Compound; Space group; Case; Functional; Remark; Result
CaLi2GeO4; I-42m, no. 121; missing O atom (v(O)); DD-RSH-CAM; further charges may be stable; "transition level above valence band (+2/+1) 3.84 eV; transition level below conduction band (+2/+1) 4.35 eV; transition level above valence band (+1/0) 3.99 eV; transition level below conduction band (+1/0) 4.20 eV"
CdEr2S4; Fd-3m, no. 227; -; r2SCAN+rVV10; -; "shear modulus 24 GPa; Young's modulus 66 GPa"
Ti5VPt2; P-4m2; -; DFT (r2SCAN); -; "shear modulus 76.9 GPa; Young's modulus 199 GPa; Poisson ratio 0.30; density 9.09 g/cm³; hydrostatic bulk modulus 162 GPa; universal anisotropy index 0.10"
monoclinic HfO2; -; complex formed by S replacing O and Ta replacing Hf (S(O)–Ta(Hf)); hybrid DFT (HSE06); "some electrons of S_O–Ta_Hf(-2) may be the host's own; a level of S_O–Ta_Hf may be missing; shallow levels aren't counted"; lowest stable charge -2 e